Calculated properties

r²SCAN gives tetragonal ScTi2PtN in #140 a mean atoms-in-molecules (AIM) basin volume for Sc of 9.8 Å3, a mean atoms-in-molecules (AIM) basin volume for Ti of 10.2 Å3, a mean atoms-in-molecules (AIM) basin volume for Pt of 29.9 Å3 and a mean atoms-in-molecules (AIM) basin volume for N of 12.1 Å3.

r²SCAN predicts that trigonal LaY3Pt8 in #156 has a mean atoms-in-molecules (AIM) basin volume for La of 19.5 Å3, a mean atoms-in-molecules (AIM) basin volume for Y of 14.8 Å3 and a mean atoms-in-molecules (AIM) basin volume for Pt of 20.7 Å3.

r2SCAN+rVV10 gives C14H18N12NiO8 in P-1 a mean atoms-in-molecules (AIM) basin volume for Ni of 8.8 Å3, a mean atoms-in-molecules (AIM) basin volume for C of 8.2 Å3, a mean atoms-in-molecules (AIM) basin volume for O of 17.2 Å3, a mean atoms-in-molecules (AIM) basin volume for N of 13.2 Å3 and a mean atoms-in-molecules (AIM) basin volume for H of 3.9 Å3.

r²SCAN predicts that cubic NdBe13 in #226 has a mean atoms-in-molecules (AIM) basin volume for Nd of 18.3 Å3 and a mean atoms-in-molecules (AIM) basin volume for Be of 9.1 Å3.

r²SCAN gives tetragonal NaTlCd2O4 in #139 a mean atoms-in-molecules (AIM) basin volume for Na of 7.5 Å3, a mean atoms-in-molecules (AIM) basin volume for Tl of 15.6 Å3, a mean atoms-in-molecules (AIM) basin volume for Cd of 14.3 Å3 and a mean atoms-in-molecules (AIM) basin volume for O of 13.2 Å3.

r²SCAN predicts that NaLiCeF6 in P-31c has a mean atoms-in-molecules (AIM) basin volume for Na of 8.3 Å3, a mean atoms-in-molecules (AIM) basin volume for Li of 3.0 Å3, a mean atoms-in-molecules (AIM) basin volume for Ce of 16.0 Å3 and a mean atoms-in-molecules (AIM) basin volume for F of 16.3 Å3.

r2SCAN+rVV10 predicts that C4H6N4O in P21/c has a mean atoms-in-molecules (AIM) basin volume for C of 7.1 Å3, a mean atoms-in-molecules (AIM) basin volume for H of 3.3 Å3, a mean atoms-in-molecules (AIM) basin volume for O of 16.5 Å3 and a mean atoms-in-molecules (AIM) basin volume for N of 14.2 Å3.

r2SCAN+rVV10 gives C18H15N3O4 in P-1 a mean atoms-in-molecules (AIM) basin volume for C of 9.6 Å3, a mean atoms-in-molecules (AIM) basin volume for H of 6.3 Å3, a mean atoms-in-molecules (AIM) basin volume for O of 15.9 Å3 and a mean atoms-in-molecules (AIM) basin volume for N of 12.4 Å3.

r²SCAN gives monoclinic Y6NS5 in #12 a mean atoms-in-molecules (AIM) basin volume for Y of 15.0 Å3, a mean atoms-in-molecules (AIM) basin volume for N of 18.2 Å3 and a mean atoms-in-molecules (AIM) basin volume for S of 26.5 Å3.

r²SCAN gives Pd2PtB in Pmmn a mean atoms-in-molecules (AIM) basin volume for Pd of 14.9 Å3, a mean atoms-in-molecules (AIM) basin volume for Pt of 17.2 Å3 and a mean atoms-in-molecules (AIM) basin volume for B of 6.1 Å3.

r²SCAN predicts that rhombohedral CaY2BiO6 in #146 has a mean atoms-in-molecules (AIM) basin volume for Ca of 12.2 Å3, a mean atoms-in-molecules (AIM) basin volume for Y of 12.9 Å3, a mean atoms-in-molecules (AIM) basin volume for Bi of 16.6 Å3 and a mean atoms-in-molecules (AIM) basin volume for O of 15.7 Å3.

r²SCAN predicts that cubic Ca2NH in #227 has a mean atoms-in-molecules (AIM) basin volume for Ca of 13.9 Å3, a mean atoms-in-molecules (AIM) basin volume for N of 20.2 Å3 and a mean atoms-in-molecules (AIM) basin volume for H of 15.8 Å3.